DFT results

GFN1-xTB (tight binding) gives rhombohedral Bi2Te3 [R-3m] a cell volume (hexagonal axes, 15 atoms) of 453.4 Å³.
PET-MAD-S 1.6 (machine-learned potential) predicts that GeSiO4 [Pc] has a cell volume of 180.8 Å³ and a number of atoms in the cell of 12.